DFT results

DFT-HSE06 predicts that RbTlSnS3 (Cmcm) has a computed band gap Eg of 2.07 eV.
optB86b-vdW predicts that CoLi₇ (I4/mmm, #139) has a computed band gap Eg of 0.00 eV.
DFT-HSE06 gives Y6MnBr10 (P-1) a computed band gap Eg of 0.53 eV.
DFT-HSE06 predicts that CsCuClBr (Cmcm) has a computed band gap Eg of 3.29 eV.
vdW-DF3-opt1 predicts that Ti₂Nb₆C₄AsP₃ (Cm, #8) has a computed band gap Eg of 0.00 eV.
DFT-HSE06 gives Ga2Al3AsSb4 (Cm) a computed band gap Eg of 1.15 eV.
DFT-r2SCAN predicts that YCr (Pbcm, #57) has a computed band gap Eg of 0.00 eV.
DFT-HSE06 predicts that Rb₃SnS₃ (C2/m, #12) has a computed band gap Eg of 3.11 eV.